First-principles data

r²SCAN+rVV10 gives Ga₂OSr₈ [C2/m] a formation energy of -0.65 eV per atom.